Computed values

Calculations on P6/mmm YSi2(10-10) on R32 Ni3S2(10-11), fit 2 with r2SCAN+rVV10 yield a work of separation W_sep of 1.52 J m-2, a minimum distance across the interface d_min of 2.22 Å and a ΔΦ (film relative to the substrate) of -0.142 eV.

With r2SCAN+rVV10, we obtain for a CsF(100)/Ag3AsS3(11-20) stack a work of separation W_sep of 0.33 J m-2, a minimum distance across the interface d_min of 2.22 Å and an interface dipole (ID) of -1.38 eV.